Calculated properties

We ran r2SCAN on Ca2Rh4ZnGe3 (P-4m2) and found that its electrons per atom (filled shells, Rh 4d) is 8.6, its band centre from the Fermi level (filled shells, Rh 4d) is -2.74 eV, its electrons per atom (filled shells, Zn 3d) is 10, its band centre from the Fermi level (filled shells, Zn 3d) is -7.39 eV, its electrons per atom (filled shells, Ge 4s) is 1.5 and its band centre from the Fermi level (filled shells, Ge 4s) is -9.35 eV.
We ran r2SCAN on Sc4SiC2Bi (P-6m2) and found that its colour CIELAB (L*) is 77, its colour CIELAB (a*) is 0.00, its colour CIELAB (b*) is 4 and its colour CIELAB (C*) is 4.
We ran r2SCAN on LaRhAsO (P4/nmm) and found that its unscreened plasma energy of free electrons is 3.23 eV, its least unscreened plasma energy over polarisations is 0.28 eV, its lowest plasmon is 14.45 eV, its sunlight absorbed by an opaque piece is 62 %, its daylight through a 10 nm film is 37 % and its width of hyperbolic range is 0.42 eV.
We ran r2SCAN on Mg6Ge2Si (Immm) and found that its rms displacement at 298 K (Mg, a) is 0.100 Å, its rms displacement at 298 K (Mg, b) is 0.099 Å, its rms displacement at 298 K (Mg, c) is 0.098 Å, its rms displacement at 298 K (Ge, a) is 0.085 Å, its rms displacement at 298 K (Ge, b) is 0.083 Å and its rms displacement at 298 K (Ge, c) is 0.082 Å.
We ran r2SCAN+rVV10 on Ni3SnTe4 (P6_3/mmc) and found that its net magnetic moment is 0.00 μB/atom.
We ran r2SCAN on Zr6IrIn (R-3) and found that its formation energy is -0.37 eV/atom.
When YbCd4O(BO3)3 (Cm) is calculated with HSE06, the calculated band gap is 3.74 eV.
We ran r2SCAN+rVV10 on Ba4In2Te2S5 (P4/mbm) (at T = 600 K) and found that its cubic forces at classical thermal displacements percent of harmonic is 28, its four phonon percent of heat carrying phonons scattering is 12 and its tunnelling percent of conductivity is 20.
We ran r2SCAN on MgZr2O5 (Cmcm) (at 600 K) and found that its lattice thermal conductivity is 4.6 W/(m K), its isotopically pure lattice thermal conductivity is 4.6 W/(m K), its lattice thermal conductivity in 100 nm grains is 3.2 W/(m K), its lattice thermal diffusivity is 1.6 mm²/s, its isochoric heat capacity is 2.84 MJ/(m³ K) and its heat capacity weighted anharmonic linewidth percent of frequency is 6.1.
When SrPdGa3 (Cmcm) is calculated with r2SCAN, the interband ε2 (0.5 eV) is 65, the interband ε2 (0.75 eV) is 55, the interband ε2 (1 eV) is 40, the interband ε2 (1.25 eV) is 31, the interband ε2 (1.5 eV) is 28 and the interband ε2 (2 eV) is 20.
When YFe4Al (F-43m) is calculated with r2SCAN, the magnetisation is 1.21 T and the spin polarisation at Fermi level is -49 %.
When WNiRhIr (I-4m2) is calculated with r2SCAN, the resistivity times mean free path along worst axis is 11.2 ×10⁻¹⁶ Ω m².
When La3YMg (C2/m) is calculated with r2SCAN, the mean Bader basin volume (La) is 36.5 Å³, the mean Bader basin volume (Y) is 31.8 Å³ and the mean Bader basin volume (Mg) is 30.8 Å³.
We ran r2SCAN on Y4Ni2InGe4 (C2/m) and found that its states at the Fermi level is 0.30 per eV per atom.
We ran r2SCAN on the (010) surface of Dy2RuB6 (Pbam) (ending in B over DyB, Dy and RuB) and found that its work function is 3.67 eV.
When KCaNiCl6 (C2) is calculated with r2SCAN+U+rVV10 shifted to the HSE06 gap, the calculated onset above band gap is 0.01 eV, the onset of direct absorption at 10 per μm is 1.76 eV, the direct absorption at 589 nm is 6.9 per μm and the efficiency of an ideal solar cell 0.5 μm thick by direct absorption is 28.2 %.